1. SrPdF6 [Fm-3m]: SevenNet-l3i5 (machine-learned potential) unit cell volume (Z = 4) 651.2 Å³
2. tetrachloromethane [C2/c]: PET-OMat-S+D3(BJ) (machine-learned potential) unit cell volume 511.5 Å³, number of formula units Z 4
3. Ta2PtTe7 [C2/m]: r²SCAN+rVV10 volume of the unit cell 1109 Å³, number of atoms in the cell 40
4. Ca2La2Rh [P4/mmm]: mBEEF volume of the conventional unit cell 183.8 Å³, number of atoms in the cell 5
5. YAg4Al2 [I4/mmm]: r²SCAN unit-cell volume (Z = 2) 255.6 Å³, volume per atom 18.26 Å³
6. GeZrO3 [P4mm]: optB88-vdW unit cell volume (5 atoms) 71.53 Å³
7. SrGaAlO4 [P21]: r²SCAN cell volume V (28 atoms) 395.4 Å³
8. monoclinic NaHO: HSE06 conventional cell volume (6 atoms) 66.19 Å³, volume per atom 11.03 Å³
9. GaTeI [Pnnm]: r²SCAN+rVV10 conventional cell volume (12 atoms) 416.0 Å³, volume per atom 34.67 Å³
10. WOF4 [P-1]: rVV10 unit cell volume 340.8 Å³, number of atoms in the cell 24
11. Cs3Cu3P2 [R-3m]: HSE06 cell volume (hexagonal axes) 708.0 Å³, number of formula units Z 3, volume per atom 29.50 Å³
12. Ba2CuAgO3 [Cm]: PBEsol volume of the unit cell 297.7 Å³, number of formula units Z 2, volume per atom 21.27 Å³
13. CsDyZnTe3 [Cmcm]: r²SCAN+rVV10 unit cell volume (Z = 4) 849.8 Å³, volume per atom 35.41 Å³
14. MgPbSn2S3Se [Pm]: PET-OMAD-S (machine-learned potential) unit cell volume 188.9 Å³, number of atoms in the cell 8
15. Li4CoFeS4 [Pc]: r²SCAN unit cell volume (20 atoms) 343.2 Å³, volume per atom 17.16 Å³
16. Rb(HF)F·H2O [Pc]: r²SCAN+rVV10 volume of the unit cell (14 atoms) 160.0 Å³
17. Be4ZrTi [Immm]: HISS unit cell volume 148.1 Å³, number of formula units Z 2
18. beta-quartz germania [P6222]: CHGNet 0.3.0 (machine-learned potential) conventional cell volume 151.4 Å³, number of atoms in the cell 9
19. TiGe3O8 [C222]: HSE06 volume of the unit cell (24 atoms) 254.6 Å³
20. Mg3Zn3S5Se [P1]: PBEsol unit cell volume (12 atoms) 256.3 Å³
21. YInGaAlN4 [Pm]: HSE06 unit cell volume 107.6 Å³, number of atoms in the cell 8, volume per atom 13.45 Å³
22. SnBiF [P-6m2]: WC unit cell volume 65.22 Å³, number of formula units Z 1
23. CdZnTe2 [P3m1]: MACE-MPA-0 (machine-learned potential) cell volume V 133.0 Å³, number of atoms in the cell 4
24. Sn2GeO6 [P21/c]: r²SCAN+rVV10 unit cell volume (Z = 2) 198.5 Å³
25. Cr2CuAs2 [P3m1]: r²SCAN+rVV10 unit-cell volume (Z = 16) 1250 Å³, volume per atom 15.62 Å³
26. BaY2N2 [I4/mmm]: r²SCAN unit cell volume 226.4 Å³, number of atoms in the cell 10
27. VGeO4 [I41md]: PET-OMat-S (machine-learned potential) unit cell volume 240.3 Å³, number of formula units Z 4
28. TiSi2-type titanium digermanide: LDA unit cell volume (Z = 8) 362.2 Å³
29. CaZn2PBr3 [Pm]: PBEsol cell volume 185.4 Å³, number of atoms in the cell 7
30. titanium aluminide [P-6m2]: PET-OMat-S (machine-learned potential) conventional cell volume (Z = 1) 33.24 Å³
31. CuPt2ScO6 [P-1]: r²SCAN cell volume (40 atoms) 446.0 Å³, volume per atom 11.15 Å³
32. NaLi3B2F10 [C2/m]: PBEsol cell volume V (32 atoms) 351.4 Å³